Calculated properties

r²SCAN gives CrNi5Ir2 in Pbam a μ0M of 0.42 T and a spin polarization P at the Fermi energy of -32 %.

r²SCAN predicts that Ag3PtCl6F2 in C2/m has a μ0M of 0.043 T and a spin polarization P at the Fermi energy of -62 %.

r²SCAN predicts that Na3Sc2USe6 in C2/m has a μ0M of 0.12 T.

r²SCAN gives Y11Co4Zn9 in Cmmm a μ0M of 0.034 T and a spin polarization P at the Fermi energy of 6 %.